1. Sr2As2O3Se2 (space group C2/c): r²SCAN volume of the unit cell (36 atoms) 769.7 Å³
2. HfSc4N4 (space group R-3m): r²SCAN volume of the unit cell (hexagonal axes) 349.1 Å³, number of formula units Z 3
3. AlSc2N3 (space group C2/m): GGA-PBEsol unit cell volume 247.3 Å³, number of formula units Z 4, volume per atom 10.31 Å³
4. Zr4As3PTe2Se2 (space group P1): r²SCAN unit cell volume (Z = 1) 258.7 Å³
5. Mo2Ge (space group P-31m): MS-PBEl (remark: doubtful: it relaxed to a cell whose proportions differ from the given one's by over 8%) volume of the conventional unit cell 164.8 Å³, number of formula units Z 3
6. PdHf2 (space group I4/mmm): r2SCAN+rVV10 unit cell volume 114.2 Å³, number of formula units Z 2
7. La2Ir3NiP4 (space group P-4m2): MACE-MPA-0 (machine-learned potential) unit-cell volume 170.1 Å³, number of atoms in the cell 10
8. CoTe2I (space group P-1): r2SCAN+rVV10 cell volume V (Z = 2) 209.1 Å³
9. Mo4Ta (space group I4/mmm): r²SCAN unit cell volume 160.7 Å³, number of atoms in the cell 10
10. InKTe2 (space group I4/mcm): DFT-LDA unit-cell volume 507.4 Å³, number of atoms in the cell 16, volume per atom 31.71 Å³
11. VTaO5 (space group P2_1/m): GGA-PBE volume of the conventional unit cell 185.8 Å³, number of formula units Z 2, volume per atom 13.27 Å³
12. Hf3Au2 (space group I4/mmm): r2SCAN+SOC unit cell volume 199.3 Å³, number of atoms in the cell 10, volume per atom 19.93 Å³
13. Cr2Co2ZnO8 (space group P2_1): PBE+U unit cell volume (Z = 2) 292.8 Å³, volume per atom 11.26 Å³
14. Pt3HgIn2 (space group P4/mmm): r²SCAN unit cell volume 106.7 Å³, number of atoms in the cell 6, volume per atom 17.78 Å³
15. AuRhGeS4 (space group Imma): GGA-PBEsol unit-cell volume (28 atoms) 513.2 Å³
16. nevskite (BiSe): r2SCAN+rVV10 conventional cell volume 361.6 Å³, number of formula units Z 6
17. Rh8Fe2NbZrMg4 (space group I4/mmm): GGA-PBEsol cell volume 467.1 Å³, number of atoms in the cell 32
18. MgZn2SeTe2 (space group Imm2): PET-OMAD-S+D3(BJ) (machine-learned potential) volume of the unit cell (12 atoms) 318.5 Å³
19. Al5W (space group R-3c): r²SCAN volume of the unit cell (hexagonal axes) 544.3 Å³, number of atoms in the cell 36
20. Hg2Zn2Se3Te (space group Cm): PET-MAD-S 1.6 (machine-learned potential) volume of the conventional unit cell 440.1 Å³, number of formula units Z 2
21. Ta4Cr2C3 (space group P3m1): DFT-LDA cell volume (Z = 1) 108.1 Å³
22. MAX-phase Ti2CGe: r²SCAN unit cell volume 106.4 Å³, number of formula units Z 2
23. Sr2SbNbO6 (space group P4/mmm): GGA-PBE cell volume (10 atoms) 146.9 Å³
24. PtPdAs4 (space group P-1): PET-OMAD-S (machine-learned potential) unit-cell volume 118.7 Å³, number of formula units Z 1
25. RbOH (space group Cmc2_1): r2SCAN+rVV10 cell volume V (Z = 4) 182.6 Å³, volume per atom 15.22 Å³
26. C13H15N3S (space group Cc): r2SCAN+rVV10 cell volume (Z = 4) 1172 Å³
27. VZr5C2N4 (space group P-6m2): r2SCAN+SOC volume of the conventional unit cell 141.8 Å³, number of atoms in the cell 12, volume per atom 11.82 Å³
28. NpLiCsBr5 (space group P-1): r2SCAN+rVV10 unit cell volume 547.4 Å³, number of atoms in the cell 16, volume per atom 34.21 Å³
29. AuZrCl6 (space group P-1): r2SCAN+D3(BJ) unit cell volume 201.0 Å³, number of atoms in the cell 8
30. LaBr2 (space group P-3m1): r2SCAN+rVV10 volume of the conventional unit cell 300.9 Å³, number of atoms in the cell 9
31. CdSe (space group I-43m): r²SCAN unit cell volume (Z = 8) 590.3 Å³
32. IrCoRh2Mn2Si2 (space group P-4m2): GGA-PBEsol volume of the unit cell 100.2 Å³, number of atoms in the cell 8